{"compound": "Ba2LaNpO6", "space_group": "P21/c", "method": "r2SCAN+U", "avg. Bader charge (Ba) [e]": 1.57, "avg. Bader charge (La) [e]": 2.11, "avg. Bader charge (Np) [e]": 2.65, "avg. Bader charge (O) [e]": -1.32}
{"compound": "TiV3N4", "space_group": "Pm-3m", "method": "r2SCAN", "avg. Bader charge (Ti) [e]": 1.94, "avg. Bader charge (V) [e]": 1.67, "avg. Bader charge (N) [e]": -1.74}
{"compound": "LiAc4RhO8", "space_group": "Cmmm", "method": "r2SCAN", "avg. Bader charge (Li) [e]": 0.91, "avg. Bader charge (Rh) [e]": 1.06, "avg. Bader charge (Ac) [e]": 2.23, "avg. Bader charge (O) [e]": -1.36}
{"compound": "Sr5Fe3F19", "space_group": "Cc", "method": "r2SCAN+U", "avg. Bader charge (Sr) [e]": 1.75, "avg. Bader charge (Fe) [e]": 2.13, "avg. Bader charge (F) [e]": -0.80}